DFT (r2SCAN) run on Hf2TaC3 (space group P63/mmc) finished: conventional cell volume = 143.6 Å³, number of atoms in the cell = 12